DFT results

At the PBEsol level, rock-salt lead monotelluride (Fm3̄m, No. 225) shows a unit cell volume of 267.4 Å³ and a number of atoms in the cell of 8. At the PBE level, AgCu₂Sn (P2₁/m, No. 11) shows a unit cell volume (8 atoms) of 130.3 Å³ and a volume per atom of 16.29 Å³.